{"formula": "Ta3LaO9", "sg": "Pnma, #62", "case": "hydrogen in an interstitial position, at the chemical potential limit most favorable to the defect", "xc": "r2SCAN with HSE06 band edges", "midgap formation energy [eV]": 0.01}
{"formula": "Y4AsTe2Se", "sg": "P2/m, #10", "xc": "r2SCAN+rVV10", "real part of the dielectric constant at a wavelength of 633 nm": -0.13, "ε2 at 633 nm": 5.0}
{"formula": "Al5GaCo6", "sg": "Cmmm, #65", "case": "-0.5% (001) biaxial strain", "xc": "HSE06", "mean atomic volume [Å3/atom]": 11.1}
{"formula": "Fm-3m Ag(100) on P-3m1 La2O2Se(01-11)", "xc": "r2SCAN+rVV10", "remark": "this method failed a lab check: work of separation", "separation work [J/m²]": 0.824}
{"formula": "ordered MgTe0.5Se0.5", "sg": "Cm, #8", "case": "selenium self-interstitial", "xc": "r2SCAN+rVV10 with HSE06 band edges", "zero-phonon transition energy for hole capture by the q = -1 defect [eV]": 2.22, "lattice reorganization energy λ (h⁺ capture, initial q = -1) [eV]": 1.07, "vertical emission energy for radiative hole capture by the -1 state [eV]": 1.15, "full width at half maximum of the emission band at room temperature for hole capture at charge -1 [eV]": 0.56}
{"formula": "Hf3TiO8", "sg": "P-4m2", "xc": "PBEsol", "enthalpy of formation [eV atom⁻¹]": -3.46}
{"formula": "Gd2CoGa8", "sg": "P4/mmm", "case": "155Gd Mössbauer spectrum", "xc": "r2SCAN", "Gd Mössbauer isomer shift with respect to a source in SmPd3 [mm/s]": 0.54, "e²qQ for Gd [mm/s]": 0.15, "EFG tensor eigenvalue Vzz for Gd [×10²¹ V/m²]": 0.33, "Gd quadrupolar asymmetry parameter ηQ": 0.98}
{"formula": "Al5GaSr3Ba2", "sg": "P-6m2, #187", "xc": "r2SCAN", "C11 [GPa]": 60.4, "C12 [GPa]": 22.2, "C13 [GPa]": 19.1, "C33 [GPa]": 57.6, "C44 [GPa]": 14.6}
{"formula": "Re2O3Cl7", "sg": "P21/c", "xc": "r2SCAN+rVV10", "mean atomic volume [Å3/atom]": 22.1}
{"formula": "MoNb5Ti2", "sg": "I4/mmm, #139", "case": "substitutional hafnium on the niobium site (14-fold site), on 1 of 20 sublattice sites", "xc": "PBEsol", "energy of substitution [eV]": 0.15}
{"formula": "RbAuZrS3", "sg": "P21/m", "xc": "r2SCAN+rVV10", "formation energy relative to the convex hull [meV/atom]": 9, "crystal binding energy relative to isolated atoms [eV atom⁻¹]": 4.65, "D_calc [g/cm3]": 5.33, "ΔEf with SOC [eV atom⁻¹]": -1.341}
{"formula": "NiNd2B10", "sg": "Pbam, #55", "xc": "r2SCAN", "DOS at the Fermi level [per eV per atom]": 0.16}
{"formula": "Au4Sb", "sg": "Imma", "xc": "r2SCAN", "mean Au Bader volume [Å3]": 19.2, "mean Sb Bader volume [Å3]": 20.1}
{"formula": "CeLi2Rb2O4", "sg": "C2/m, #12", "xc": "r2SCAN shifted to the HSE06 gap", "direct absorption onset at α = 1 μm⁻¹ [eV]": 4.49, "calculated absorption onset energy minus bandgap [eV]": 0.24, "direct absorption onset at α = 10 μm⁻¹ [eV]": 4.71, "589 nm absorption coefficient due to k-conserving transitions [per μm]": 0.00, "ideal solar cell efficiency η (thickness L = 0.5 μm, direct absorption) [%]": 0.0}
{"formula": "Al2YScN4", "sg": "P2/m, #10", "xc": "PET-OMAD-S (machine-learned potential)", "min. optical phonon freq. at Γ (imag. as negative) [cm-1]": 114.6, "average lattice thermal conductivity at room temperature [W/m-K]": 8.105, "mean κ_lat of the monoisotopic crystal at room temperature [W/m-K]": 8.106}
{"formula": "sphalerite-type cadmium selenide", "case": "uniaxial strain ε = -2.4% along [111]", "lab value": "unstrained CdSe (sphalerite, F-43m): band gap 1.7 eV (300 K, direct)", "xc": "PBEsol", "calculated band gap [eV]": 0.41}
{"formula": "ordered Ga0.25Al0.75N", "sg": "Cm, #8", "case": "for T = 600 K", "xc": "r2SCAN", "median free path ℓ of the phonons that carry heat [nm]": 170, "median velocity of the phonons responsible for heat conduction [km/s]": 5.1, "median lifetime of heat-carrying phonons [ps]": 29}
{"formula": "MgBiF5", "sg": "C2/c, #15", "xc": "r2SCAN", "ratio of bulk modulus to shear modulus": 2.62, "speed of sound (longitudinal) [km/s]": 4.70, "speed of sound (transverse waves) [km/s]": 2.36, "average acoustic velocity [km/s]": 2.65, "T_Debye [K]": 320, "κL,min [W/m-K]": 0.86}
{"formula": "Ru2TiSi", "sg": "Fm-3m", "xc": "GW (G0W0@HSE06)", "calculated min. direct gap [eV]": 1.05, "QP renormalization factor Z_VBM": 0.79, "QP renormalization factor Z_CBM": 0.76, "calculated direct gap Eg,dir with spin-orbit coupling included [eV]": 1.02}
{"formula": "C8H6BrN3O2", "sg": "P-1, #2", "xc": "r2SCAN+rVV10", "calculated band gap [eV]": 2.97}
{"formula": "amorphous Sn0.8Hf0.2O2 on 4H-SiC", "xc": "r2SCAN with hybrid band edges", "remark": "a learned potential made the glass; this method failed a lab check: barrier for electrons", "ΔEc (Sn0.8Hf0.2O2 minus 4H-SiC) [eV]": -1.842}
{"formula": "MgHgZn2Se4", "sg": "I-42m", "case": "Hg vacancy", "xc": "HSE06", "remark": "further charges may be stable", "transition level (2+/0) above Ev [eV]": 0.46, "transition level (2+/0) below Ec [eV]": 1.52, "transition level (0/2-) above Ev [eV]": 0.77, "transition level (0/2-) below Ec [eV]": 1.21}
{"formula": "glassy (SiO2)0.663(SrO)0.301(Al2O3)0.036", "xc": "r2SCAN+rVV10", "remark": "a learned potential made the glass", "Cahill–Pohl κ_min at room temperature [W/m-K]": 0.91, "Cahill minimum lattice thermal conductivity κ_min at high temperature [W/m-K]": 1.0, "longitudinal acoustic velocity [km/s]": 5.10, "transverse sound velocity vt [km/s]": 2.87}
{"formula": "MoHfS3Te", "sg": "P3m1, #156", "xc": "rVV10", "elastic stiffness constant C33 [GPa]": 53.52, "elastic stiffness constant C44 [GPa]": 8.11, "isotropic Poisson ratio (VRH)": 0.301}
{"formula": "Mn3O", "sg": "P6_322, #182", "xc": "r2SCAN", "remark": "not the ground state; doubtful", "mean atomic volume [Å3/atom]": 13.7}
{"formula": "In2AgNb", "sg": "P4/mmm, #123", "xc": "r2SCAN", "bare intraband plasma frequency ħω_p [eV]": 4.12, "unscreened plasma energy (minimum over polarisation directions) [eV]": 4.04, "lowest plasmon excitation energy [eV]": 13.10, "solar absorptance of an opaque sample [%]": 52, "VLT (10 nm film) [%]": 26, "hyperbolic bandwidth [eV]": 0.00}
{"formula": "Pb5HgS6", "sg": "C2/m", "case": "+1.6% biaxial strain in the (001) plane, other dimensions held", "xc": "PBEsol", "electron band mass [m_e]": 0.21}
{"formula": "MnMoNb6", "sg": "Fmmm, #69", "xc": "TASK", "DOS near EF (about ±0.4 eV) [states/eV per atom]": 0.799}
{"formula": "PbSn(PO4)2", "sg": "P21/c", "case": "(010) surface", "xc": "r2SCAN+rVV10", "surface electron affinity Eea calculated with a semilocal XC functional [eV]": 3.58, "E_vac − E_VBM (semilocal DFT) [eV]": 8.34}
{"formula": "CaIF", "sg": "P4/nmm, #129", "xc": "r2SCAN+rVV10", "E_exf per unit area [meV/Å^2]": 14.7, "E_exf per atom [meV/atom]": 39, "monolayer IP [eV]": 6.75}
{"formula": "Pa2MgCeO8", "sg": "I-4m2, #119", "xc": "r2SCAN", "electron band mass [m_e]": 19.00}
{"formula": "Zn2SrCs2S4", "sg": "C2/m, #12", "xc": "PBEsol", "min. optical phonon freq. at Γ (imag. as negative) [cm-1]": 45.43, "mean high-frequency relative permittivity": 4.656, "polarization-averaged long-wavelength refractive index": 2.158}